Measurements on Pb5S2I6 (C2/m) find an optical gap of 2.0 eV (approximate value, reflection spectra). Within HSE06+D3, Pb5S2I6 (space group C2/m) is found to have a calculated least direct gap of 2.40 eV.